perovskite FeTiO3 (Pnma) | r²SCAN+U | unit cell volume: 203.2 Å³ | number of formula units Z: 4